Simulation summary

Ag2HgZn2 (I4mm)
functional: r2SCAN+rVV10
magnetic moment: 0.0 μB per atom

tetragonal AgNi₄O₈ (I4/m)
functional: r2SCAN
theoretical band gap: 0.0 eV